Computed values

ZrTiSe2Te2 (space group P3m1), at 4.5 GPa | LDA | density of states within about 0.2 eV of the Fermi level 0.383 states/eV per atom
C6H6ClN5 (space group P21) | r2SCAN+rVV10 shifted to the HSE06 gap | refractive index at 589 nm (at 44° from a) 1.62 | refractive index at 589 nm (at 44° from c) 1.92 | refractive index at 589 nm (along b) 1.99
Ca4AsNSe (space group I4mm) | r2SCAN | calculated band gap 1.31 eV
Ti5N2 (space group C2/c), (21-1) surface plane | r2SCAN | work function 3.22 eV
HgTe (mercuric telluride) (space group F-43m), 4 GPa | r2SCAN | lattice constant a 6.402 Å | density 8.307 g/cm³ | mean distance to the nearest neighbour 2.772 Å | shortest distance from Hg to its first shell of neighbours 2.772 Å | longest distance from Hg to its first shell of neighbours 2.772 Å | change in volume -7.800 % [observed: HgTe (coloradoite, cubic, F-43m) at ambient pressure: a = 6.46 Å; HgTe (zincblende, F-43m) at ambient pressure: density 8.1 g/cm³ (300 K)]
V7Fe6B8 (space group P6/m) | r2SCAN | nearest neighbours (B–B) 1.76 Å | nearest neighbours (Fe–B) 2.09 Å | nearest neighbours (V–B) 2.22 Å
Ge3Si5 (space group R3m), +1.6% axial strain in the [0001] direction | r2SCAN | calculated smallest direct gap 1.132 eV
AgAlTeS (space group Cc) | HSEsol | static permittivity 8.5
TiAlC2 (space group P4/mmm) | PBEsol | elastic Debye temperature 799.8 K
Pd8Ge2Te (space group C2/m) | r2SCAN | states at the Fermi level per eV per atom of its element (Pd 4d) 0.24 | states at the Fermi level per eV per atom of its element (Ge 4s) 0.059 | states at the Fermi level per eV per atom of its element (Ge 4p) 0.32 | states at the Fermi level per eV per atom of its element (Te 5s) 0.064 | states at the Fermi level per eV per atom of its element (Te 5p) 0.45
CuAsSe2 (space group Pnma) | B3PW91 | calculated widest gap near the Fermi level 1.238 eV | calculated gap between filled and empty levels 1.238 eV
Li2Si (space group R-3m) | the RPA on formation and cohesion (on r2SCAN's orbitals) | formation energy by the RPA -0.217 eV per atom | cohesive energy by the RPA 2.66 eV per atom
OsOF3 (space group P212121) | r2SCAN | net moment 0.00 μB per atom
MgTaPt2 (space group P4/mmm) | PBEsol | lowest optical phonon at the zone centre (negative if imaginary) 90.53 cm⁻¹ | resistivity from phonons at 300 K (in the basal plane) 10.05 μΩ cm | resistivity from phonons at 300 K (along c) 7.339 μΩ cm | electron-phonon coupling constant λ 0.247 | electrons' mean free path at 300 K 17.15 nm
rhombohedral RbLaSe2(10-11) deposited on monoclinic PaOBr3(001) | r2SCAN+rVV10 | work of separation 0.27 J/m² | shortest distance across 3.30 Å | interface dipole -1.05 eV
KAgC2 (space group P42/mmc) | PBEsol | volume 24.4 Å³ per atom
HfFeAl5 (space group P4/mmm), Zn substituting for Fe, 1 in 4 | PBEsol | substitution energy 1.67 eV
Hf4AuInC2 (space group P-6m2) | r2SCAN | states at the Fermi level 0.62 per eV per atom
ZrCoGa5 (space group P4/mmm) | PBEsol | net moment 0.00 μB per atom
KMnCl3·2H2O (space group P-1) | r2SCAN+U | bulk modulus 20 GPa
Ca2Au3In (space group Fmmm) | r2SCAN | resistivity times mean free path along worst axis 17.3 ×10⁻¹⁶ Ω m²
LiMnV(PO4)2F2 (space group P1) | r2SCAN+U | hole mass (at 14° from b) 32 m_e
Sc3As2Se (space group C2/m), Sn substituting for As, 1 in 10 | MS0 (remark: doubtful: it includes the strain energy of another functional's geometry) | substitution energy 1.98 eV
Hf5MoIn2 (space group I4/mmm) | r2SCAN | states at the Fermi level per eV per atom of its element (Hf 5d) 0.75 | states at the Fermi level per eV per atom of its element (Mo 4d) 0.41 | states at the Fermi level per eV per atom of its element (In 5s) 0.011 | states at the Fermi level per eV per atom of its element (In 5p) 0.31
Ba3Pd7In2 (space group R-3m) | r2SCAN | mean interband ε2 from 800 to 2500 nm 25
SnO2 (space group Pbcn) | r2SCAN | mean linear thermal expansion (1000 K) 5.8 ppm/K | mean linear thermal expansion (1300 K) 5.9 ppm/K
rock-salt lead(II) selenide, Se vacancy, at the allowed chemical potentials that minimize its formation energy | r2SCAN+rVV10 with HSE06 band edges (remark: further charges may be stable) | formation energy with Fermi level at valence band top (charge +2) 0.26 eV | formation energy with Fermi level at valence band top (charge +1) 0.65 eV | formation energy with Fermi level at valence band top (charge 0) 1.05 eV
Na3La2SmS6 (space group C2/m) | r2SCAN+rVV10 | mean Bader basin volume (Na) 9.5 Å³ | mean Bader basin volume (La) 20.9 Å³ | mean Bader basin volume (Sm) 17.8 Å³ | mean Bader basin volume (S) 34.3 Å³
K6AsBi (space group P-6m2), under biaxial strain of -0.5% in the (10-10) plane | SCAN+rVV10 | energy relative to the unstrained cell -0.008 meV/atom | mean in-plane stress, positive in tension -0.146 GPa
LiCa2AsO (space group P4/mmm) | MACE-MPA-0 (machine-learned potential) | bulk modulus 61 GPa
Mg2ZnO3 (space group P-3m1), O self-interstitial, at the allowed chemical potentials that minimize its formation energy | r2SCAN with HSE06 band edges | formation energy with Fermi level at valence band top (charge 0) 3.46 eV | formation energy with Fermi level at valence band top (charge -1) 7.64 eV | formation energy with Fermi level at valence band top (charge -2) 11.55 eV
NaLi6La4V8O24 (space group Pmm2) | r2SCAN | shear modulus 98 GPa | Young's modulus 247 GPa